First-principles data

* intermetallic PtCuZn₂ (Pmmn, No. 59): r2SCAN elastic constant (C44) 52.3 GPa, elastic constant (C55) 19.4 GPa, elastic constant (C66) 50.3 GPa
* Au6Zn8Sn (R-3): r2SCAN elastic constant (C15) -6.2 GPa
* lanthanum molybdenum oxide La₇Mo₇O₃₀ (R3̄, No. 148): r2SCAN+U elastic constant (C11) 185 GPa, elastic constant (C12) 71.7 GPa, elastic constant (C13) 66.8 GPa, elastic constant (C33) 266 GPa, elastic constant (C44) 44.1 GPa, elastic constant (C14) -1.9 GPa
* CaCo5Zn7 (Imm2): r2SCAN elastic constant (C11) 231 GPa, elastic constant (C12) 74.1 GPa, elastic constant (C13) 51.0 GPa, elastic constant (C22) 229 GPa, elastic constant (C23) 35.0 GPa, elastic constant (C33) 228 GPa
* LaRuGe (P4/nmm): r2SCAN elastic constant (C11) 166 GPa, elastic constant (C12) 69.8 GPa, elastic constant (C13) 39.5 GPa, elastic constant (C33) 83.4 GPa, elastic constant (C44) 19.0 GPa, elastic constant (C66) 89.5 GPa
* C₁₂H₁₄Cl₄N₂O₂U (P1̄, No. 2): r2SCAN+rVV10 elastic constant (C45) 2.8 GPa, elastic constant (C46) -2.9 GPa, elastic constant (C56) -7.3 GPa
* intermetallic Co₄NiGa₅ (P4/mmm, No. 123): r2SCAN elastic constant (C11) 254 GPa, elastic constant (C12) 147 GPa, elastic constant (C13) 146 GPa, elastic constant (C33) 241 GPa, elastic constant (C44) 116 GPa, elastic constant (C66) 115 GPa
* calcium aluminum nitride Ca₃Al₃N₅ (P1̄, No. 2): r2SCAN elastic constant (C44) 79.7 GPa, elastic constant (C55) 69.6 GPa, elastic constant (C66) 76.2 GPa, elastic constant (C14) -20.4 GPa, elastic constant (C15) -1.5 GPa, elastic constant (C16) -12.0 GPa
* EuNi2P2 (I4/mmm): r2SCAN elastic constant (C11) 245 GPa, elastic constant (C12) 52.6 GPa, elastic constant (C13) 74.3 GPa, elastic constant (C33) 159 GPa, elastic constant (C44) 98.8 GPa, elastic constant (C66) 61.4 GPa
* NbOI₂Br (C2, No. 5): r2SCAN+rVV10 elastic constant (C11) 20.7 GPa, elastic constant (C12) 4.3 GPa, elastic constant (C13) 6.4 GPa, elastic constant (C22) 74.2 GPa, elastic constant (C23) 10.5 GPa, elastic constant (C33) 37.9 GPa
* ZnC2H6 (P21/c): r2SCAN+rVV10 elastic constant (C11) 19.7 GPa, elastic constant (C12) 6.1 GPa, elastic constant (C13) 5.4 GPa, elastic constant (C22) 17.1 GPa, elastic constant (C23) 11.6 GPa, elastic constant (C33) 15.0 GPa
* intermetallic YAg₇Al₅ (Imm2, No. 44): r2SCAN elastic constant (C11) 166 GPa, elastic constant (C12) 61.8 GPa, elastic constant (C13) 59.5 GPa, elastic constant (C22) 180 GPa, elastic constant (C23) 63.0 GPa, elastic constant (C33) 196 GPa